Computed values

AgSO4 (P-1), at T = 300 K by r2SCAN => median lifetime (heat carriers along the best direction) 5.0 ps